Calculated properties

compound & symmetry & system & method & remark & acceptor transition level relative to the valence band maximum [eV] & depth of the deepest CTL from the closest band edge [eV] \\
\hline
cubic Zn8Se7S & F-43m, No. 216 & N incorporated on the Se sublattice & a hydrogen-like model (on r2SCAN's band mass) & a hydrogen-like estimate & 0.12 & 0.12 \\